{"compound": "Ga2Mg3Y", "space_group": "Immm, orthorhombic", "method": "r²SCAN", "total magnetic moment [μB per formula unit]": 0.00}
{"compound": "SnSeS", "space_group": "R3m, rhombohedral", "method": "HSE06+D3", "magnetic moment per formula unit [μB]": 0.00}
{"compound": "B5C2", "space_group": "Cc, monoclinic", "method": "r²SCAN", "magnetic moment [μB per formula unit]": 0.00}
{"compound": "AlZn2Zr", "space_group": "P4/mmm, tetragonal", "method": "r²SCAN", "magnetic moment per formula unit [μB]": 0.00}